Compound & Symmetry & Method & Calculated energy gap [eV] \\
\hline
Rb$_3$Bi(PO$_4$)$_2$ & P-3m1, #164 & r2SCAN meta-GGA & 4.36 \\